Task: estimate the SevenNet-0 (machine-learned potential) result for CaLa2InS [P4/mmm].
Answer: lowest zone-center optical phonon frequency (negative if imaginary) 33.14 cm⁻¹

Task: estimate the r²SCAN+U result for the calcium nickel fluoride CaNiF4 [C2/c].
Answer: mean Bader effective charge QB of Ca 1.70 e, mean Bader effective charge QB of Ni 1.49 e and mean Bader effective charge QB of F -0.80 e

Q: What does r²SCAN+U give for CaW2O(PO4)2 [Pnma]?
A: The energy above the convex hull is 60 meV per atom and the density ρ is 5.70 g/cc.

Task: estimate the r²SCAN+U result for the strontium cobalt gallium oxide Sr2CoGaO5 [Cmc21].
Answer: heat of formation -2.33 eV/atom

Q: What does r²SCAN give for pyrochlore Lu2V2O7 [Fd-3m] (at 9 GPa)?
A: The lowest zone-center optical phonon frequency (negative if imaginary) is 31.65 cm⁻¹.

Q: What does r²SCAN+rVV10 shifted to the HSE06 gap give for ThI2Br2 [C2/m]?
A: The n at 589 nm along the indicatrix axis 6° from the crystallographic c axis is 2.08, the refractive index n for 589 nm light polarised nearly normal to the b–c plane is 2.14 and the refractive index along the b axis at 589 nm is 2.27.

Q: What does r²SCAN give for SrZrPt2 intermetallic [P4/mmm]?
A: The perceptual lightness L* is 76, the CIE a* is 0.00, the colour coordinate b* is 5 and the chroma (C*ab) is 5.

Q: What does r²SCAN give for Ba5Au2Ga intermetallic [I4/mcm]?
A: The N(EF) with SOC is 0.85 per eV per atom.

Task: estimate the r²SCAN + spin-orbit coupling result for Sr2Zn2O2TeS [P3m1] (remark: The undoped crystal's own electrons and holes change the coefficient by 10 μV/K or more up to 10¹⁸ per cm³ at 900 K, and the second set's often at heavier doping and lower temperature too. Those values hang on the gap, and on giving electrons and holes the same relaxation time. r2SCAN usually makes a gap too narrow. HSE06 gives these bands a gap of 1.30 eV).
Answer: intrinsic carrier conc. (T = 600 K) 5.9e+15 cm^-3 and intrinsic carrier conc. (T = 900 K) 1.7e+17 cm^-3

Task: estimate the r²SCAN result for the (100) face of LiGaSi2As4 [I-42m].
Answer: surface IP 4.71 eV

Q: What does r²SCAN give for MoNiRu2 [P4/mmm]?
A: The real part ε1 of the complex permittivity for 633 nm light is -12 and the imaginary part of the relative permittivity at 633 nm is 55.

Task: estimate the r²SCAN result for Na2RuO3 [C2/c].
Answer: mean Bader effective charge QB of Na 0.86 e, mean Bader effective charge QB of Ru 1.76 e and mean Bader effective charge QB of O -1.16 e